MACE-MPA-0 (machine-learned potential) predicts that the (100) surface of CaRuGa2 (Pnma) (film thickness 11.0 Å) has a surface energy per unit area of 1.09 J/m².
r²SCAN gives the (001) surface of orthorhombic sodium tantalum oxide (Pnma) (remark: may be polar) a surface energy per unit area of 1.79 J/m².
r²SCAN gives the (10-12) surface of Zr5Sb3P (P63/mcm) a surface energy per unit area of 1.21 J/m².
r2SCAN+U predicts that the (10-14) surface of SrMn(SO4)2 (R-3) (ending in O over O and O) has a surface energy per unit area of 0.32 J/m².
r²SCAN gives the (100) surface of SrTiPd2Sb2 (I-42d) a surface energy per unit area of 0.74 J/m².
r²SCAN gives the (0001) surface of Hf5Sn2 (R-3m) a surface energy per unit area of 1.42 J/m².
r²SCAN predicts that the (110) surface of Ti4MnCo3 (Im-3m) has a surface energy per unit area of 2.27 J/m².
r2SCAN+rVV10 gives the (11-20) surface of ordered Cd0.8Zn0.2Te (R3m) a surface energy per unit area of 0.36 J/m².
r²SCAN gives the (310) surface of Sc3BiN (Pm-3m) a surface energy per unit area of 0.97 J/m².
GGA-PBEsol gives the (101) surface of V4Ru4Ni5 (I4/m) (film thickness 10.4 Å) a surface energy per unit area of 2.92 J/m².
HISS gives the (11-20) surface of Sc3HfSn2C2 (P3m1) (film thickness 6.7 Å) (remark: doubtful: it includes the strain energy of another functional's geometry) a surface energy per unit area of 1.80 J/m².
GGA-PBEsol gives the (001) surface of Mg3Pd3Ga2 (Cmcm) (film thickness 13.1 Å) a surface energy per unit area of 1.17 J/m².
LDA gives the (10-11) surface of D019 WIr3 (P63/mmc) (6.4 Å film) (remark: doubtful: it includes the strain energy of another functional's geometry) a surface energy per unit area of 4.20 J/m².
r²SCAN gives the (10-11) surface of Zr2CS MAX phase (P63/mmc) a surface energy per unit area of 2.01 J/m².
r²SCAN gives the (131) surface of Zr6C3N2 (C2/m) (terminated by Zr6C3N2 over Zr6C3N2) a surface energy per unit area of 1.78 J/m².
EAM (force field) predicts that the (10-10) surface of Fe2CoNi3 (P-3m1) (film thickness 4.3 Å) has a surface energy per unit area of 1.92 J/m².
r2SCAN+D3(BJ) gives the (110) surface of ordered GaP0.5Sb0.5 (I-42d) (film thickness 16.3 Å) a surface energy per unit area of 0.86 J/m².
r²SCAN gives the (107) surface of Hf2Ag (I4/mmm) a surface energy per unit area of 1.83 J/m².
r²SCAN gives the (010) surface of WRu6Al5 (Cmmm) (ending in Ru2Al2 over WRu2Al) a surface energy per unit area of 2.42 J/m².
r²SCAN predicts that the (10-11) surface of Hf2GeC MAX phase has a surface energy per unit area of 2.06 J/m².
WC predicts that the (100) surface of NaBeP (P4/nmm) (film thickness 11.2 Å) (remark: doubtful: it includes the strain energy of another functional's geometry) has a surface energy per unit area of 0.62 J/m².
r2SCAN+rVV10 predicts that the (100) surface of K2PdAs2 (Cmcm) (terminated by As over K2Pd) has a surface energy per unit area of 0.48 J/m².
r²SCAN predicts that the (100) surface of Cd2ZnS3 (Imm2) (ending in Cd2ZnS3 over Cd2ZnS3) has a surface energy per unit area of 0.46 J/m².
r2SCAN+rVV10 predicts that the (010) surface of ordered SrSe0.2S0.8 (C2/m) (terminated by Sr5SeS4 over Sr5SeS4) has a surface energy per unit area of 1.02 J/m².
r²SCAN predicts that the (100) surface of CaGa4O7 (C2/c) (ending in O over Ga) has a surface energy per unit area of 1.30 J/m².
r²SCAN gives the (213) surface of Zr2Zn (I4/mmm) a surface energy per unit area of 1.77 J/m².
r²SCAN gives the (10-10) surface of Lu2Fe9Ga (P-6m2) a surface energy per unit area of 1.83 J/m².
r²SCAN gives the (0001) surface of ordered Ga0.4Al0.6 (R-3m) a surface energy per unit area of 0.64 J/m².
GGA-PBEsol gives the (010) surface of NiCu2Sn4 (C2/m) (8.2 Å film) a surface energy per unit area of 0.94 J/m².
LDA predicts that the (110) surface of Li2CaGe (Fm-3m) (film thickness 6.9 Å) has a surface energy per unit area of 0.95 J/m².
r²SCAN predicts that the (310) surface of Zr4MoN4 (I4/m) has a surface energy per unit area of 1.69 J/m².
r²SCAN predicts that the (121) surface of TiMnCo (Imma) has a surface energy per unit area of 2.31 J/m².